Simulation summary

* KBr3 (R-3m): HSE volume of the unit cell (hexagonal axes, Z = 3) 577.7 Å³, volume per atom 48.14 Å³
* Co2P2O7 (P21/c): r2SCAN+U cell volume (Z = 2) 236.9 Å³
* CsNaGe2F6 (Pm): LDA unit cell volume 201.8 Å³, number of formula units Z 1, volume per atom 20.18 Å³
* tetragonal YC2: r²SCAN unit cell volume (Z = 2) 83.57 Å³, volume per atom 13.93 Å³